First-principles data

La3YO6 in R-3, N on O's site, site 18f at 0.03 0.21 0.41; r2SCAN with HSE06 band edges; unpaired electrons (charge +2): 1; unpaired electrons (charge 0): 1; unpaired electrons (charge -1): 0.00
trigonal MgAl2Si2 in P-3m1; optB86b-vdW; magnetic moment: 0.00 μB/atom
triclinic C22H26CuF6N6O2Si in P-1; r2SCAN+rVV10; energy above hull: 207 meV/atom; cohesive energy: 4.85 eV/atom; density: 1.75 g/cm³
orthorhombic uranium boron carbide (UBC) in Cmcm, (001) plane strained biaxially by +0.8%; PBEsol+SOC; volume: 11.6 Å³/atom
Ni2VTeSe2 in P21/m; r2SCAN+rVV10; bulk modulus: 32 GPa
trigonal Sr5Ru4O15 in P-3c1, Mössbauer hyperfine parameters of 99Ru; DFT (r2SCAN); mean isomer shift against Ru metal: 0.03 mm/s
Cs2PtI4 in I4/mmm; r2SCAN+rVV10 shifted to the HSE06 gap; calculated onset above band gap: 0.91 eV; onset of direct absorption at 10 per μm: 3.61 eV; direct absorption at 589 nm: 0.00 per μm; efficiency of an ideal solar cell 0.5 μm thick by direct absorption: 2.0 %
tetragonal Pb3HgTe4 in P4/mmm; DFT (LDA); volume: 30.7 Å³/atom
monoclinic Al3BN4(1 0 -1) surface in Cm; DFT (r2SCAN); surface energy: 2.03 J/m2
orthorhombic Ca2PN3 in Cmce; DFT (r2SCAN); rms displacement along one axis at 298 K (Ca): 0.076 Å; rms displacement along one axis at 298 K (P): 0.055 Å; rms displacement along one axis at 298 K (N): 0.075 Å
trigonal SrMg2N2 in P-3m1, H_i, optimal growth conditions for forming the defect; r2SCAN with HSE06 band edges (remark: further charges may be stable); formation energy with Fermi level at valence band top (charge +1): -0.65 eV; formation energy with Fermi level at valence band top (charge -1): 3.84 eV
Mg4IrIn in C2/c; DFT (r2SCAN); states at the Fermi level: 0.35 per eV per atom
tetragonal iron diindium tetraselenide (FeIn2Se4) in I-42m; r2SCAN+rVV10; bulk modulus: 36 GPa
orthorhombic Cs5Au2OI in Immm; r2SCAN+rVV10; electrons per atom (filled shells, Cs 5p): 6.0; band centre from the valence band top (filled shells, Cs 5p): -9.47 eV; electrons per atom (filled shells, Au 5d): 10; band centre from the valence band top (filled shells, Au 5d): -3.33 eV; electrons per atom (filled shells, O 2p): 5.4; band centre from the valence band top (filled shells, O 2p): -0.78 eV
orthorhombic Ca2LaIr in Cmcm; r2SCAN+rVV10; mean Bader basin volume (Ca): 19.9 Å³; mean Bader basin volume (La): 40.5 Å³; mean Bader basin volume (Ir): 43.7 Å³
tetragonal perovskite SrNbO3 in I4/mcm, Vac_Nb⁰, simulation box of 30 atoms; optB88-vdW; density of states within about 0.4 eV of the Fermi level: 0.101 states/eV per atom